Simulation summary

r²SCAN gives Hf4AlC2Bi (P-6m2) an interband part of Im ε(ω) at a photon energy of 0.5 eV of 63, an interband part of Im ε(ω) at a photon energy of 0.75 eV of 47, an interband part of Im ε(ω) at a photon energy of 1 eV of 28, an interband part of Im ε(ω) at a photon energy of 1.25 eV of 25, an interband part of Im ε(ω) at a photon energy of 1.5 eV of 22 and an interband part of Im ε(ω) at a photon energy of 2 eV of 16.
r²SCAN predicts that Ni₂B (No. 12) has an interband part of Im ε(ω) at a photon energy of 3 eV of 12 and an interband part of Im ε(ω) at a photon energy of 5 eV of 7.7.
r²SCAN gives WPdPt (Imm2) an interband part of Im ε(ω) at a photon energy of 3 eV of 27 and an interband part of Im ε(ω) at a photon energy of 5 eV of 9.5.
r²SCAN gives LaSc₂Fe (No. 123) an interband part of Im ε(ω) at a photon energy of 3 eV of 9.9 and an interband part of Im ε(ω) at a photon energy of 5 eV of 5.6.
r²SCAN gives SrAu₂In₂ (No. 62) an interband part of Im ε(ω) at a photon energy of 0.5 eV of 100, an interband part of Im ε(ω) at a photon energy of 0.75 eV of 58, an interband part of Im ε(ω) at a photon energy of 1 eV of 43, an interband part of Im ε(ω) at a photon energy of 1.25 eV of 32, an interband part of Im ε(ω) at a photon energy of 1.5 eV of 25 and an interband part of Im ε(ω) at a photon energy of 2 eV of 12.
r²SCAN gives Y₂RuAg (No. 225) an interband part of Im ε(ω) at a photon energy of 3 eV of 9.2 and an interband part of Im ε(ω) at a photon energy of 5 eV of 8.2.
r²SCAN+U predicts that Pu₃F₈ (No. 221) has an interband part of Im ε(ω) at a photon energy of 3 eV of 0.76 and an interband part of Im ε(ω) at a photon energy of 5 eV of 0.59.
r²SCAN gives TmRhB4 (Pbam) an interband part of Im ε(ω) at a photon energy of 0.5 eV of 28, an interband part of Im ε(ω) at a photon energy of 0.75 eV of 23, an interband part of Im ε(ω) at a photon energy of 1 eV of 18, an interband part of Im ε(ω) at a photon energy of 1.25 eV of 18, an interband part of Im ε(ω) at a photon energy of 1.5 eV of 15 and an interband part of Im ε(ω) at a photon energy of 2 eV of 14.
r²SCAN gives Ti₂PdPtCu₂In₂ (No. 115) an interband part of Im ε(ω) at a photon energy of 3 eV of 15 and an interband part of Im ε(ω) at a photon energy of 5 eV of 11.
r²SCAN predicts that ScPtGaSi (No. 38) has an interband part of Im ε(ω) at a photon energy of 3 eV of 16 and an interband part of Im ε(ω) at a photon energy of 5 eV of 10.
r²SCAN predicts that Ni₅PtZn₆ (No. 65) has an interband part of Im ε(ω) at a photon energy of 0.5 eV of 20, an interband part of Im ε(ω) at a photon energy of 0.75 eV of 19, an interband part of Im ε(ω) at a photon energy of 1 eV of 22, an interband part of Im ε(ω) at a photon energy of 1.25 eV of 22, an interband part of Im ε(ω) at a photon energy of 1.5 eV of 19 and an interband part of Im ε(ω) at a photon energy of 2 eV of 15.
r²SCAN gives TiPd₆Au (No. 123) an interband part of Im ε(ω) at a photon energy of 0.5 eV of 59, an interband part of Im ε(ω) at a photon energy of 0.75 eV of 60, an interband part of Im ε(ω) at a photon energy of 1 eV of 38, an interband part of Im ε(ω) at a photon energy of 1.25 eV of 30, an interband part of Im ε(ω) at a photon energy of 1.5 eV of 37 and an interband part of Im ε(ω) at a photon energy of 2 eV of 40.
r²SCAN gives EuZnSi (No. 194) an interband part of Im ε(ω) at a photon energy of 0.5 eV of 29, an interband part of Im ε(ω) at a photon energy of 0.75 eV of 12, an interband part of Im ε(ω) at a photon energy of 1 eV of 10, an interband part of Im ε(ω) at a photon energy of 1.25 eV of 13, an interband part of Im ε(ω) at a photon energy of 1.5 eV of 17 and an interband part of Im ε(ω) at a photon energy of 2 eV of 15.
r²SCAN gives Ca₂Ni₃RhSi₄ (No. 115) an interband part of Im ε(ω) at a photon energy of 3 eV of 9.8 and an interband part of Im ε(ω) at a photon energy of 5 eV of 6.7.
r²SCAN+rVV10 gives Y₂PtTe (No. 166) an interband part of Im ε(ω) at a photon energy of 3 eV of 7.2 and an interband part of Im ε(ω) at a photon energy of 5 eV of 7.6.
r²SCAN gives AuP2 (Cmmm) an interband part of Im ε(ω) at a photon energy of 3 eV of 11 and an interband part of Im ε(ω) at a photon energy of 5 eV of 11.